DFT results

With SCAN, we obtain for K2NaRhF6 (Fm-3m) a reciprocal of the direction-averaged inverse hole effective mass of 6.223 m₀. With GLLB-SC, we obtain for BN (boron nitride) (No. 216) (-2% equibiaxial strain in (110)) a reciprocal of the direction-averaged inverse hole effective mass of 0.499 m₀. Calculations on Al<sub>2</sub>AsSb (No. 115) (-0.75% equibiaxial strain in (001)) with PBE yield a reciprocal of the direction-averaged inverse hole effective mass of 0.200 m₀. With LDA, we obtain for Zn<sub>2</sub>CaP<sub>2</sub> (No. 164) a reciprocal of the direction-averaged inverse hole effective mass of 0.211 m₀. Calculations on Sn<sub>3</sub>GeSi<sub>2</sub>N<sub>8</sub> (No. 6) (+3% equibiaxial strain in (001), other strain components zero) with PBEsol (remark: doubtful) yield a reciprocal of the direction-averaged inverse hole effective mass of 1.472 m₀ and an E<sub>strained</sub> − E<sub>unstrained</sub> of 21.33 meV atom⁻¹. Calculations on NbNaS<sub>2</sub> (No. 194) with r2SCAN yield a reciprocal of the direction-averaged inverse hole effective mass of 0.628 m₀. Calculations on Ga<sub>3</sub>P<sub>2</sub>As (No. 8) with PBEsol+D3(BJ) yield a reciprocal of the direction-averaged inverse hole effective mass of 0.200 m₀. With PBEsol, we obtain for BeH<sub>2</sub> (beryllium hydride) (No. 152) (remark: doubtful) a reciprocal of the direction-averaged inverse hole effective mass of 7.845 m₀ and a Poisson's ratio (Voigt–Reuss–Hill average) of 0.176. Experimentally, GaAs (F-43m) has a hole mass of 0.48 m_e. Calculations on GaAs (gallium(III) arsenide) with PBE yield a reciprocal of the direction-averaged inverse hole effective mass of 0.068 m₀. Experimentally, unstrained SiC (3C, F-43m) has a hole mass of 0.45 m_e. Calculations on 3C-SiC (F-43m) (+3% biaxial strain in the (110) plane) with SCAN yield a reciprocal of the direction-averaged inverse hole effective mass of 0.476 m₀, an E<sub>strained</sub> − E<sub>unstrained</sub> of 31.34 meV atom⁻¹ and a mean in-plane stress σ<sub>∥</sub> (positive = tensile) of 15.92 GPa. With PBEsol, we obtain for AlBaPO<sub>3</sub>F<sub>2</sub> (No. 190) a reciprocal of the direction-averaged inverse hole effective mass of 3.239 m₀. Calculations on ZrSiC2 (R3m) (+2.25% uniaxial strain along [0001], other dimensions held) with PBEsol yield a reciprocal of the direction-averaged inverse hole effective mass of 0.764 m₀, an E<sub>strained</sub> − E<sub>unstrained</sub> of 7.132 meV atom⁻¹ and a uniaxial stress σ (positive in tension) of 7.740 GPa. Calculations on β-lithium antimonide (+5.4% [001]/[110] shear strain) with PBEsol+D3(BJ) yield a reciprocal of the direction-averaged inverse hole effective mass of 0.276 m₀, an E<sub>strained</sub> − E<sub>unstrained</sub> of 8.762 meV atom⁻¹ and a shearing stress of 3.255 GPa. Calculations on K<sub>3</sub>CsF<sub>4</sub> (No. 221) with PBE+D3(BJ) (remark: doubtful) yield a reciprocal of the direction-averaged inverse hole effective mass of 1.429 m₀. With PBE, we obtain for MgZnSe2 (R-3m) (remark: doubtful) a reciprocal of the direction-averaged inverse hole effective mass of 0.553 m₀. Calculations on AlGa<sub>2</sub>P<sub>2</sub>Sb (No. 8) with PBEsol (remark: doubtful) yield a reciprocal of the direction-averaged inverse hole effective mass of 0.183 m₀. With PBE, we obtain for TiMg<sub>2</sub>GeO<sub>6</sub> (No. 146) (+0.8% equibiaxial strain in (0001)) (remark: doubtful) a reciprocal of the direction-averaged inverse hole effective mass of 1.792 m₀. With GFN1-xTB (tight binding), we obtain for Ti<sub>3</sub>HfO<sub>8</sub> (No. 12) (+0.75% [100]/[010] shear strain) a reciprocal of the direction-averaged inverse hole effective mass of 0.846 m₀, an E<sub>strained</sub> − E<sub>unstrained</sub> of 0.159 meV atom⁻¹ and a shearing stress of 0.703 GPa. When ZnSe (F-43m) is measured, the hole mass is 0.6 m_e (density-of-states). With GLLB-SC, we obtain for ZnSe (zinc(II) selenide) a reciprocal of the direction-averaged inverse hole effective mass of 0.273 m₀. In experiments on unstrained CdTe (zincblende, F-43m), the hole mass is 0.66 m_e. With revPBE+D3(BJ), we obtain for CdTe (cadmium telluride) (under uniaxial strain of -2% in the [111] direction) a reciprocal of the direction-averaged inverse hole effective mass of 0.183 m₀. With LDA, we obtain for PbCl2-type barium iodide a reciprocal of the direction-averaged inverse hole effective mass of 0.740 m₀. With PBE, we obtain for CaO (quicklime) (under uniaxial strain of -0.8% in the [111] direction) a reciprocal of the direction-averaged inverse hole effective mass of 0.864 m₀, an E<sub>strained</sub> − E<sub>unstrained</sub> of 0.543 meV atom⁻¹ and a uniaxial stress σ (positive in tension) of -1.441 GPa. With rSCAN, we obtain for AlYN<sub>2</sub> (No. 156) (-1% equibiaxial strain in (0001)) a reciprocal of the direction-averaged inverse hole effective mass of 1.506 m₀. Measurements on GeTe (R3m) find a hole mass of 0.3 m_e (2e+20 carriers per cm³, density-of-states). With PBE, we obtain for α-germanium monotelluride (+0.8% equibiaxial strain in (0001)) a reciprocal of the direction-averaged inverse hole effective mass of 0.237 m₀.